Calculated properties

Y3Zn4Ga4 in Immm; r2SCAN; energy above the ground-state hull 35 meV/atom; cohesive energy 3.27 eV atom⁻¹; density of states at the Fermi energy 0.44 per eV per atom; γ_bare 11.4 mJ/(mol K²); D_calc 6.31 g/cm³
cubic RuTa₃ in Pm3̄n; PBEsol+DMFT; coefficient of the T-linear term in the electronic heat capacity 6.240 mJ/(mol K²)